Simulation summary

glassy W68Al14B12Zr6 was studied in r2SCAN meta-GGA (remark: a learned potential made the glass), where its specific heat capacity in the harmonic approximation at 100 K equals 0.107 kJ/(kg K), its specific heat capacity in the harmonic approximation at 150 K equals 0.134 kJ/(kg K), its specific heat capacity in the harmonic approximation at 200 K equals 0.149 kJ/(kg K), its specific heat capacity in the harmonic approximation at 250 K equals 0.159 kJ/(kg K), its specific heat capacity in the harmonic approximation at room temperature equals 0.165 kJ/(kg K) and its specific heat capacity in the harmonic approximation at 400 K equals 0.172 kJ/(kg K). Within r²SCAN+rVV10, B46H29C15N10 glass (density 1.851 g/cm³) (remark: a learned potential made the glass) is found to have a specific heat capacity in the harmonic approximation at 500 K of 1.79 kJ/(kg K) and a specific heat capacity in the harmonic approximation at 600 K of 2.00 kJ/(kg K).